Computed values

Formula	Space group	Functional	Volume of the conventional unit cell (Z = 1) [Å³]
Hf3InB	Pm-3m	HSE06	96.90